Simulation summary

r2SCAN+rVV10 with HSE06 band edges predicts that CaFI on phosphorene has a conduction band offset E<sub>c</sub>(top layer) − E<sub>c</sub>(bottom layer) of 2.03 eV.

r2SCAN+rVV10 with HSE06 band edges gives the 2D heterostructure SnSe<sub>2</sub>/In2Se3-tet (remark: unreliable, as it has next to no gap) a conduction band offset E<sub>c</sub>(top layer) − E<sub>c</sub>(bottom layer) of -1.01 eV.